Simulation summary

Task: estimate the r2SCAN meta-GGA result for Ca2YSbO6 [R-3, rhombohedral].
Answer: electric field gradient Vzz at Ca 4.01 ×10²¹ V/m², electric field gradient asymmetry η at the calcium nucleus 0.00, absolute value of the nuclear quadrupole coupling constant of calcium 3.95 MHz, highest zero-field quadrupole resonance frequency of the Ca nuclei 0.847 MHz, electric field gradient Vzz at Y 5.71 ×10²¹ V/m² and electric field gradient asymmetry η at the yttrium nucleus 0.00

Q: What does r2SCAN+rVV10 give for C12H19NO7 [P21, monoclinic]?
A: The electric field gradient Vzz at N is -8.04 ×10²¹ V/m², the electric field gradient asymmetry η at the nitrogen nucleus is 0.19, the absolute value of the nuclear quadrupole coupling constant of nitrogen is 3.97 MHz and the highest zero-field quadrupole resonance frequency of the N nuclei is 3.17 MHz.

Q: What does r2SCAN meta-GGA give for SrAu4Bi [F-43m]?
A: The electric field gradient Vzz at Sr is 0.00 ×10²¹ V/m² and the electric field gradient Vzz at Bi is 0.00 ×10²¹ V/m².

Q: What does r2SCAN meta-GGA give for CaNiZn [C2/m]?
A: The electric field gradient Vzz at Ca is -2.56 ×10²¹ V/m², the electric field gradient asymmetry η at the calcium nucleus is 0.10, the absolute value of the nuclear quadrupole coupling constant of calcium is 2.53 MHz, the highest zero-field quadrupole resonance frequency of the Ca nuclei is 0.541 MHz, the electric field gradient Vzz at Ni is 2.40 ×10²¹ V/m² and the electric field gradient asymmetry η at the nickel nucleus is 0.48.

Task: estimate the r2SCAN meta-GGA result for Sc5Ru4Al [P4/mmm, tetragonal].
Answer: electric field gradient Vzz at Al -0.56 ×10²¹ V/m², electric field gradient asymmetry η at the aluminum nucleus 0.00, absolute value of the nuclear quadrupole coupling constant of aluminum 1.98 MHz and highest zero-field quadrupole resonance frequency of the Al nuclei 0.595 MHz

Q: What does r2SCAN+rVV10 give for C18H15Cl2NO3 [P-1, triclinic]?
A: The electric field gradient Vzz at N is -8.11 ×10²¹ V/m², the electric field gradient asymmetry η at the nitrogen nucleus is 0.03, the absolute value of the nuclear quadrupole coupling constant of nitrogen is 4.01 MHz and the highest zero-field quadrupole resonance frequency of the N nuclei is 3.04 MHz.

Task: estimate the r2SCAN meta-GGA result for Pd2CuAg6 [C2/m, monoclinic].
Answer: electric field gradient Vzz at Pd -0.93 ×10²¹ V/m², electric field gradient asymmetry η at the palladium nucleus 0.96, absolute value of the nuclear quadrupole coupling constant of palladium 14.8 MHz, highest zero-field quadrupole resonance frequency of the Pd nuclei 3.94 MHz, electric field gradient Vzz at Cu 0.31 ×10²¹ V/m² and electric field gradient asymmetry η at the copper nucleus 0.63

Q: What does r2SCAN meta-GGA give for ZrIrAl5 [P4/mmm, tetragonal]?
A: The electric field gradient Vzz at Zr is -2.75 ×10²¹ V/m², the electric field gradient asymmetry η at the zirconium nucleus is 0.00, the absolute value of the nuclear quadrupole coupling constant of zirconium is 11.7 MHz and the highest zero-field quadrupole resonance frequency of the Zr nuclei is 3.51 MHz.

Q: What does r2SCAN meta-GGA give for LaTi4S8 [R-3m, rhombohedral]?
A: The electric field gradient Vzz at La is -9.65 ×10²¹ V/m², the electric field gradient asymmetry η at the lanthanum nucleus is 0.00, the absolute value of the nuclear quadrupole coupling constant of lanthanum is 48.1 MHz and the highest zero-field quadrupole resonance frequency of the La nuclei is 10.3 MHz.

Task: estimate the r2SCAN+rVV10 result for ordered Sr0.375Ca0.625Te [R-3m, rhombohedral].
Answer: electric field gradient Vzz at Sr -0.28 ×10²¹ V/m², electric field gradient asymmetry η at the strontium nucleus 0.83, absolute value of the nuclear quadrupole coupling constant of strontium 2.08 MHz and highest zero-field quadrupole resonance frequency of the Sr nuclei 0.327 MHz

Task: estimate the r2SCAN meta-GGA result for SrAgAl3 [Cmcm, orthorhombic].
Answer: electric field gradient Vzz at Sr 2.58 ×10²¹ V/m², electric field gradient asymmetry η at the strontium nucleus 0.06, absolute value of the nuclear quadrupole coupling constant of strontium 19.0 MHz, highest zero-field quadrupole resonance frequency of the Sr nuclei 3.17 MHz, electric field gradient Vzz at Ag 5.12 ×10²¹ V/m² and electric field gradient asymmetry η at the silver nucleus 0.09

Task: estimate the r2SCAN meta-GGA result for SrIrF6 [Fm-3m, cubic].
Answer: electric field gradient Vzz at Sr -3.41 ×10²¹ V/m², electric field gradient asymmetry η at the strontium nucleus 0.00, absolute value of the nuclear quadrupole coupling constant of strontium 25.2 MHz, highest zero-field quadrupole resonance frequency of the Sr nuclei 4.20 MHz, electric field gradient Vzz at F 18.2 ×10²¹ V/m² and electric field gradient asymmetry η at the fluorine nucleus 0.00

Task: estimate the r2SCAN meta-GGA result for Nb2RhZn [Pmmm, orthorhombic].
Answer: electric field gradient Vzz at Nb -3.43 ×10²¹ V/m², electric field gradient asymmetry η at the niobium nucleus 0.67, absolute value of the nuclear quadrupole coupling constant of niobium 26.5 MHz, highest zero-field quadrupole resonance frequency of the Nb nuclei 4.25 MHz, electric field gradient Vzz at Rh -1.78 ×10²¹ V/m² and electric field gradient asymmetry η at the rhodium nucleus 0.80

Task: estimate the r2SCAN meta-GGA result for MgSnGeO5 [C2/c].
Answer: electric field gradient Vzz at Mg 3.42 ×10²¹ V/m², electric field gradient asymmetry η at the magnesium nucleus 0.40, absolute value of the nuclear quadrupole coupling constant of magnesium 16.5 MHz, highest zero-field quadrupole resonance frequency of the Mg nuclei 4.80 MHz, electric field gradient Vzz at Sn -8.92 ×10²¹ V/m² and electric field gradient asymmetry η at the tin nucleus 0.84

Q: What does r2SCAN meta-GGA give for YScGe2O7 [C2, monoclinic]?
A: The electric field gradient Vzz at Y is 12.5 ×10²¹ V/m², the electric field gradient asymmetry η at the yttrium nucleus is 0.81, the electric field gradient Vzz at Sc is -3.31 ×10²¹ V/m², the electric field gradient asymmetry η at the scandium nucleus is 0.45, the absolute value of the nuclear quadrupole coupling constant of scandium is 17.6 MHz and the highest zero-field quadrupole resonance frequency of the Sc nuclei is 3.69 MHz.

Q: What does r2SCAN meta-GGA give for MoZn6 [Fm-3m, cubic]?
A: The electric field gradient Vzz at Mo is 0.00 ×10²¹ V/m², the electric field gradient Vzz at Zn is -12.7 ×10²¹ V/m², the electric field gradient asymmetry η at the zinc nucleus is 0.18, the absolute value of the nuclear quadrupole coupling constant of zinc is 37.5 MHz and the highest zero-field quadrupole resonance frequency of the Zn nuclei is 11.2 MHz.

Task: estimate the r2SCAN+rVV10 result for sulvanite-type copper vanadium telluride.
Answer: electric field gradient Vzz at Cu -1.57 ×10²¹ V/m², electric field gradient asymmetry η at the copper nucleus 0.00, absolute value of the nuclear quadrupole coupling constant of copper 8.33 MHz, highest zero-field quadrupole resonance frequency of the Cu nuclei 4.16 MHz, electric field gradient Vzz at V 0.00 ×10²¹ V/m² and electric field gradient Vzz at Te -5.81 ×10²¹ V/m²

Task: estimate the r2SCAN meta-GGA result for TlCuMnS3 [P21/m, monoclinic].
Answer: electric field gradient Vzz at Tl -5.14 ×10²¹ V/m², electric field gradient asymmetry η at the thallium nucleus 0.61, electric field gradient Vzz at Cu -2.47 ×10²¹ V/m², electric field gradient asymmetry η at the copper nucleus 0.88, absolute value of the nuclear quadrupole coupling constant of copper 13.1 MHz and highest zero-field quadrupole resonance frequency of the Cu nuclei 7.36 MHz

Task: estimate the r2SCAN meta-GGA result for PbMgO3 [R3c, rhombohedral].
Answer: electric field gradient Vzz at Pb 13.8 ×10²¹ V/m², electric field gradient asymmetry η at the lead nucleus 0.00, electric field gradient Vzz at Mg 0.42 ×10²¹ V/m², electric field gradient asymmetry η at the magnesium nucleus 0.00, absolute value of the nuclear quadrupole coupling constant of magnesium 2.04 MHz and highest zero-field quadrupole resonance frequency of the Mg nuclei 0.612 MHz

Task: estimate the r2SCAN meta-GGA result for YPuS3 [Pnma, orthorhombic].
Answer: electric field gradient Vzz at Y -2.87 ×10²¹ V/m² and electric field gradient asymmetry η at the yttrium nucleus 0.78

Q: What does r2SCAN meta-GGA give for FrCr5Se8 [C2/m]?
A: The electric field gradient Vzz at Fr is 19.9 ×10²¹ V/m² and the electric field gradient asymmetry η at the francium nucleus is 0.56.

Task: estimate the r2SCAN meta-GGA result for Ca2ZrTiGe2O10 [P-1].
Answer: electric field gradient Vzz at Ca 4.40 ×10²¹ V/m², electric field gradient asymmetry η at the calcium nucleus 0.67, absolute value of the nuclear quadrupole coupling constant of calcium 4.34 MHz, highest zero-field quadrupole resonance frequency of the Ca nuclei 0.886 MHz, electric field gradient Vzz at Zr -8.07 ×10²¹ V/m² and electric field gradient asymmetry η at the zirconium nucleus 0.64

Task: estimate the r2SCAN meta-GGA result for TaMnNi2 [P4/mmm, tetragonal].
Answer: electric field gradient Vzz at Ta -0.27 ×10²¹ V/m², electric field gradient asymmetry η at the tantalum nucleus 0.00, absolute value of the nuclear quadrupole coupling constant of tantalum 20.4 MHz, highest zero-field quadrupole resonance frequency of the Ta nuclei 4.38 MHz, electric field gradient Vzz at Mn 1.33 ×10²¹ V/m² and electric field gradient asymmetry η at the manganese nucleus 0.00

Q: What does r2SCAN+U+rVV10 give for Rb2TlMoBr6 [Pmmn, orthorhombic]?
A: The electric field gradient Vzz at Rb is 1.53 ×10²¹ V/m², the electric field gradient asymmetry η at the rubidium nucleus is 0.76, the absolute value of the nuclear quadrupole coupling constant of rubidium is 4.93 MHz, the highest zero-field quadrupole resonance frequency of the Rb nuclei is 2.69 MHz, the electric field gradient Vzz at Tl is 3.75 ×10²¹ V/m² and the electric field gradient asymmetry η at the thallium nucleus is 0.81.